compound, functional, electron barrier [eV]
CuZn(110) on top of ilmenite-structured MgTiO3(10−14), r2SCAN+rVV10 with HSE06 band edges, 1.00